[r2SCAN+rVV10] ordered LaAs0.5P0.5 [P4/mmm, No. 123]: calculated band gap Eg = 0.0 eV
[r²SCAN] Y5Pb3 [P63/mcm, No. 193]: calculated band gap Eg = 0.0 eV
[r2SCAN+rVV10] C10H13ClN4O5S2 [P-1, No. 2]: calculated band gap Eg = 3.5 eV
[HSE06] As2O3 (arsenic(III) oxide) [C2, No. 5]: calculated band gap Eg = 4.5 eV [measured: As2O3 (monoclinic, P21/c): band gap = 4.0 eV]
[HSE06] YCu3O4 [Pm-3n, No. 223]: calculated band gap Eg = 0.1 eV
[HSE06] Ga2InPAs2 [Imm2, No. 44]: calculated band gap Eg = 1.3 eV
[HISS] CrSCl, sheet, two layers, turned 180°, Cl over Cr: calculated band gap Eg = 2.8 eV
[HSE06+D3] TiSHCl [R3m, No. 160], -1.6% (0001) biaxial strain: calculated band gap Eg = 2.2 eV
[HSE06] WTe0.273S1.727 [R3m, No. 160], disordered solid solution: calculated band gap Eg = 1.6 eV
[HSE06] Bi3PtO7 [C2221, No. 20]: calculated band gap Eg = 0.0 eV
[HSEsol] OsGe2 (osmium digermanide) [C2/m, No. 12]: calculated band gap Eg = 0.2 eV
[LDA] Hg2CdSeTe2 [P3m1]: calculated band gap Eg = 0.0 eV
[r2SCAN+rVV10] CuIn3P2Te2 [P-4m2, No. 115]: calculated band gap Eg = 0.3 eV
[PBE0] monoclinic hafnia: calculated band gap Eg = 6.5 eV [measured: band gap = 5.7 eV (monoclinic)]
[HSE06] W2NiPt [Pmm2, No. 25], at 2 GPa: calculated band gap Eg = 0.0 eV
[PBEsol] Y4AuAsSe2 [P2/m, No. 10]: calculated band gap Eg = 0.0 eV
[HSE06] PbCdUO6 [Cmmm]: calculated band gap Eg = 1.4 eV
[WC] Ta6ZrRu [I4/mmm]: calculated band gap Eg = 0.0 eV
[HSE06] Rb8Li8Mg7RuO16 [Cm, No. 8]: calculated band gap Eg = 2.7 eV
[HSEsol+SOC] Sc6Sn2SiTe3 [C2/m]: calculated band gap Eg = 0.0 eV
[HSE06] HoAgSe2 [P212121, No. 19] (remark: 4f levels left out): calculated band gap Eg = 2.0 eV
[HSE06+D3(BJ)] Ti2AsPSe8 [C2/m]: calculated band gap Eg = 0.0 eV
[HSE06] Sr4Si3O10 [I4/mmm, No. 139]: calculated band gap Eg = 5.3 eV
[r²SCAN] TiTa4 [R-3m, No. 166]: calculated band gap Eg = 0.0 eV